C10H10B2N4 in P21/m | r2SCAN+rVV10 | effective mass of holes in the b direction: 3.2 m0 | hole effective mass along a*: 7.1 m0